Simulation summary

With r2SCAN, we obtain for monoclinic SrPt2Al3 in C2/m, monoclinic a nearest neighbours (Pt–Al) of 2.44 Å, a nearest neighbours (Sr–Pt) of 3.11 Å and a nearest neighbours (Sr–Al) of 3.24 Å. Calculations on monoclinic Ca2PdGa in P2_1/m, monoclinic with r2SCAN yield a nearest neighbours (Pd–Ga) of 2.50 Å, a nearest neighbours (Ca–Pd) of 3.06 Å and a nearest neighbours (Ca–Ga) of 3.10 Å. With r2SCAN, we obtain for orthorhombic RbHg(OCN)3 in Pnma, orthorhombic a nearest neighbours (C–O) of 1.18 Å, a nearest neighbours (C–N) of 1.20 Å, a nearest neighbours (Hg–N) of 2.10 Å and a nearest neighbours (Rb–O) of 2.90 Å. Calculations on orthorhombic La3TeO7 in Cmcm, orthorhombic with r2SCAN yield a nearest neighbours (Te–O) of 2.05 Å and a nearest neighbours (La–O) of 2.34 Å. Calculations on orthorhombic Y3Mg5 in Cmmm, orthorhombic with r2SCAN yield a nearest neighbours (Y–Mg) of 3.17 Å and a nearest neighbours (Mg–Mg) of 3.23 Å. Calculations on cubic HgSc2Se4 in Fd-3m, cubic with r2SCAN+rVV10 yield a nearest neighbours (Hg–Se) of 2.64 Å and a nearest neighbours (Sc–Se) of 2.70 Å. Calculations on rhombohedral Co3Cu in R-3m, rhombohedral with r2SCAN yield a nearest neighbours (Co–Co) of 2.47 Å and a nearest neighbours (Cu–Cu) of 2.48 Å. With r2SCAN, we obtain for orthorhombic NbV2WMo5 in Cmc2_1, orthorhombic a nearest neighbours (V–W) of 2.66 Å, a nearest neighbours (V–Mo) of 2.68 Å, a nearest neighbours (Mo–Mo) of 2.69 Å, a nearest neighbours (W–Mo) of 2.70 Å and a nearest neighbours (Nb–V) of 2.72 Å. With r2SCAN+rVV10, we obtain for tetragonal Cs2RbSn2I7 in I4/mmm, tetragonal a nearest neighbours (Sn–I) of 3.07 Å, a nearest neighbours (Cs–I) of 3.78 Å and a nearest neighbours (Rb–I) of 4.24 Å. With r2SCAN+U, we obtain for orthorhombic K2UBr5 in Pnma, orthorhombic a nearest neighbours (U–Br) of 2.96 Å and a nearest neighbours (K–Br) of 3.34 Å. With r2SCAN, we obtain for monoclinic Ba2CrO5 in C2/m, monoclinic a nearest neighbours (Cr–O) of 1.63 Å and a nearest neighbours (Ba–O) of 2.42 Å. Calculations on hexagonal Ba6AlSb2 in P-62m, hexagonal with r2SCAN+rVV10 yield a nearest neighbours (Ba–Sb) of 3.45 Å and a nearest neighbours (Ba–Al) of 3.53 Å. With r2SCAN, we obtain for tetragonal Sr8Ca in I4/mmm, tetragonal a nearest neighbours (Sr–Sr) of 4.22 Å and a nearest neighbours (Sr–Ca) of 4.24 Å. Calculations on hexagonal MnNi6Zn in P-6m2, hexagonal with r2SCAN yield a nearest neighbours (Ni–Ni) of 2.46 Å, a nearest neighbours (Mn–Ni) of 2.51 Å and a nearest neighbours (Ni–Zn) of 2.51 Å. With r2SCAN, we obtain for tetragonal Rh4Zn3As in P4/mmm, tetragonal a nearest neighbours (Rh–As) of 2.56 Å and a nearest neighbours (Rh–Zn) of 2.56 Å. Calculations on trigonal Ca10(PO4)6Se in P-3, trigonal with r2SCAN yield a nearest neighbours (P–O) of 1.54 Å, a nearest neighbours (Ca–O) of 2.33 Å and a nearest neighbours (Ca–Se) of 2.98 Å. Calculations on monoclinic Na4CuPt3O8 in C2/m, monoclinic with r2SCAN yield a nearest neighbours (Cu–O) of 1.98 Å, a nearest neighbours (Pt–O) of 2.03 Å and a nearest neighbours (Na–O) of 2.22 Å. Calculations on orthorhombic Sc3Mg2Hf2 in Cmmm, orthorhombic with r2SCAN yield a nearest neighbours (Hf–Hf) of 2.77 Å, a nearest neighbours (Mg–Mg) of 3.10 Å, a nearest neighbours (Sc–Hf) of 3.12 Å and a nearest neighbours (Sc–Sc) of 3.13 Å. With r2SCAN+rVV10, we obtain for CsCuZrBr6 in C2 a nearest neighbours (Cu–Br) of 2.37 Å, a nearest neighbours (Zr–Br) of 2.61 Å and a nearest neighbours (Cs–Br) of 3.48 Å. With r2SCAN, we obtain for half-Heusler titanium nickel tin in F-43m, cubic a nearest neighbours (Ni–Sn) of 2.56 Å and a nearest neighbours (Ti–Ni) of 2.56 Å. With r2SCAN, we obtain for orthorhombic Sr3MgRh3 in Cmcm, orthorhombic a nearest neighbours (Rh–Rh) of 2.61 Å, a nearest neighbours (Mg–Rh) of 2.66 Å and a nearest neighbours (Sr–Rh) of 3.04 Å. Calculations on hexagonal scandium monoselenide in P-6m2, hexagonal with r2SCAN yield a nearest neighbours (Sc–Se) of 2.77 Å. Calculations on monoclinic C15H12FN3O in P2_1, monoclinic with r2SCAN+rVV10 yield a nearest neighbours (C–H) of 1.08 Å, a nearest neighbours (C–O) of 1.22 Å, a nearest neighbours (N–N) of 1.32 Å, a nearest neighbours (C–F) of 1.35 Å, a nearest neighbours (C–N) of 1.35 Å and a nearest neighbours (C–C) of 1.38 Å. Calculations on tetragonal Ni5Ir in P4/mmm, tetragonal with r2SCAN yield a nearest neighbours (Ni–Ni) of 2.45 Å and a nearest neighbours (Ir–Ir) of 2.56 Å. Calculations on orthorhombic Ti3V3Sn2 in Pmm2, orthorhombic with r2SCAN yield a nearest neighbours (Ti–Ti) of 2.54 Å, a nearest neighbours (V–V) of 2.54 Å, a nearest neighbours (Ti–V) of 2.56 Å and a nearest neighbours (V–Sn) of 2.85 Å. Calculations on monoclinic V3CS3 in P2_1/m, monoclinic with r2SCAN yield a nearest neighbours (V–C) of 2.02 Å and a nearest neighbours (V–S) of 2.28 Å. With r2SCAN, we obtain for triclinic PrMoO4Br in P-1, triclinic a nearest neighbours (Mo–O) of 1.74 Å, a nearest neighbours (Pr–O) of 2.42 Å and a nearest neighbours (Pr–Br) of 3.00 Å. With r2SCAN, we obtain for hexagonal Sc6MoSb2 in P-62m, hexagonal a nearest neighbours (Sc–Mo) of 2.73 Å and a nearest neighbours (Sc–Sb) of 2.97 Å. With r2SCAN+rVV10, we obtain for triclinic C10H11N3O2 in P-1, triclinic a nearest neighbours (H–N) of 1.01 Å, a nearest neighbours (C–H) of 1.08 Å, a nearest neighbours (C–N) of 1.16 Å, a nearest neighbours (O–N) of 1.23 Å and a nearest neighbours (C–C) of 1.37 Å. Calculations on CaMg2Pd2 in I4/mmm with r2SCAN yield a nearest neighbours (Pd–Pd) of 2.62 Å, a nearest neighbours (Mg–Pd) of 2.67 Å and a nearest neighbours (Ca–Pd) of 3.24 Å. Calculations on cubic MgAuGa in F-43m, cubic with r2SCAN yield a nearest neighbours (Au–Ga) of 2.68 Å and a nearest neighbours (Mg–Au) of 2.68 Å. Calculations on monoclinic Na4HgSe3 in Cc, monoclinic with r2SCAN+rVV10 yield a nearest neighbours (Hg–Se) of 2.56 Å and a nearest neighbours (Na–Se) of 2.78 Å.